r2SCAN+SOC run on Ir2FeSr2 (Immm) finished: orbital moment μL of Fe for spins parallel to the c axis = 0.084 Bohr magnetons
r2SCAN+SOC run on Y3FeIn3Ge2 (P-62m) finished: orbital moment per Y atom (M ∥ a) = -0.001 Bohr magnetons, orbital moment per Fe atom (M ∥ a) = 0.068 Bohr magnetons
r2SCAN+SOC run on AgPd2Fe (P4/mmm) finished: orbital moment μL of Pd for spins parallel to the c axis = 0.030 Bohr magnetons, orbital moment per Pd atom (M ∥ a) = 0.029 Bohr magnetons
r2SCAN+SOC run on VNi2AgSe4 (P-42m) finished: orbital moment μL of Ni for spins parallel to the c axis = 0.070 Bohr magnetons, orbital moment μL of V for spins parallel to the c axis = 0.002 Bohr magnetons, orbital moment per Ni atom (M ∥ a) = 0.053 Bohr magnetons, orbital moment per V atom (M ∥ a) = -0.010 Bohr magnetons
r2SCAN+SOC run on Ti3FeNi2 (P4/mmm) finished: orbital moment μL of Ni for spins parallel to the c axis = 0.008 Bohr magnetons, orbital moment per Ni atom (M ∥ a) = 0.003 Bohr magnetons
r2SCAN+SOC run on half-Heusler BiPdGd finished: orbital moment μL of Pd with magnetisation parallel to [1 −1 1] = 0.005 Bohr magnetons, orbital moment μL of Pd with magnetisation parallel to [110] = 0.002 Bohr magnetons
r2SCAN+SOC run on Ti2CrNa2S6 (C2/m) finished: μ_orb of Cr (spins ∥ [1 0 −0.97]) = -0.020 Bohr magnetons, μ_orb of Ti (spins ∥ [1 0 −0.97]) = -0.005 Bohr magnetons, orbital magnetic moment of chromium with spins along the b axis = -0.017 Bohr magnetons, orbital magnetic moment of titanium with spins along the b axis = -0.008 Bohr magnetons
r2SCAN+SOC run on TiCr2Mn (F-43m) finished: orbital moment per Ti atom (M ∥ a) = -0.010 Bohr magnetons, orbital moment per Mn atom (M ∥ a) = 0.008 Bohr magnetons